intermetallic Ti$_{4}$TaIr$_{5}$ [P4/mmm] was studied in r2SCAN (remark: metallic, and in good metals electrons carry most of the heat), where its K/μ equals 2.63, its speed of sound (longitudinal) equals 5.12 km s⁻¹, its shear wave velocity equals 2.57 km s⁻¹, its Debye velocity equals 2.88 km s⁻¹, its Θ$_{D}$ equals 348 K and its minimum lattice thermal conductivity κ$_{min}$ equals 0.94 W/mK.